DFT results

| crystal | symmetry | case | method | remark | result |
|---|---|---|---|---|---|
| AuCdNi2 | No. 123 | - | DFT-HSE06 | - | calculated band gap 0.0 eV |
| BHoNi4 | No. 191 | - | DFT-r2SCAN | - | unscreened plasma frequency 3.7 eV; rms Fermi velocity 0.42 ×10⁶ m/s; logarithmic average phonon frequency ω_log 18 meV; α²F(ω)/ω-weighted RMS phonon energy 26 meV; λ⟨(ħω)²⟩ 160 meV²; phonon energy at which the cumulative electron-phonon coupling λ(ω) reaches half its total 17 meV |
| Cu5MnPt6 | No. 10 | - | DFT-r2SCAN | - | maximum sphere-projected spin moment 3.92 μ_B |
| AgAu2MnS4 | No. 121 | - | MACE-MPA-0 (machine-learned potential) | - | formation enthalpy -0.1 eV/atom |
| Nb2Se8TaW | No. 44 | - | r2SCAN+rVV10 | - | zz component of the Ta electric-field-gradient tensor in its principal axis system -16.8 ×10²¹ V/m²; η of the EFG at Ta 0.01; magnitude of e²qQ/h at the Ta site 1289 MHz; maximum tantalum nuclear quadrupole resonance (NQR) frequency 276 MHz; zz component of the Nb electric-field-gradient tensor in its principal axis system -7.64 ×10²¹ V/m²; η of the EFG at Nb 0.02 |
| Ca12Pd6Sn | No. 204 | - | DFT-r2SCAN | - | zz component of the Ca electric-field-gradient tensor in its principal axis system 1.85 ×10²¹ V/m²; η of the EFG at Ca 0.15; magnitude of e²qQ/h at the Ca site 1.82 MHz; maximum calcium nuclear quadrupole resonance (NQR) frequency 0.390 MHz; zz component of the Pd electric-field-gradient tensor in its principal axis system 5.57 ×10²¹ V/m²; η of the EFG at Pd 0.56 |
| LiMnO4V | No. 63 | gap: HSE06, wavelength: 193, period: 100, width: 30, height: 200 | r2SCAN+U with the gap of HSE06, with independent particles | - | optical constant n of the film at a wavelength of 193 nm 2.16; film k at 193 nm 0.97 |
| Ag2O(110) (Pn-3m) covered by PdAs2(110) (Pa-3) | - | - | r2SCAN+rVV10 | this method failed a lab check: work of separation | work of separation (WoS) 1.43 J/m2 |
| C12H18N4O | No. 2 | - | r2SCAN+rVV10 | - | N 2p orbital occupancy per atom 3.2; centre of gravity of the occupied N 2p states with respect to the top of the valence band -4.19 eV |
| B2 MnPd | No. 221 | Re-on-Mn substitution (Re_Mn), 1 in 16 | optB88-vdW | - | near-Fermi-level density of states (DOS, window half-width ≈ 0.4 eV) 0.725 states/eV per atom; degree of spin polarisation around EF -0.05 %; largest single-site spin moment (m_max) 3.879 μ_B |
| BaIn2S2Se2 | No. 66 | electron carriers | r2SCAN + spin-orbit coupling | - | 900 K Seebeck coefficient when doped to 1e+18 carriers per cubic centimeter -626 uV/K; 900 K Seebeck coefficient when doped to 1e+19 carriers per cubic centimeter -430 uV/K; 900 K Seebeck coefficient when doped to 1e+20 carriers per cubic centimeter -246 uV/K; 900 K Seebeck coefficient when doped to 1e+21 carriers per cubic centimeter -94 uV/K |
| Ti3AlC2 on AlSb(001) | - | - | r2SCAN with HSE06 band edges | this method failed its lab check | Schottky barrier Φn 1.00 eV; Schottky barrier Φp 0.57 eV |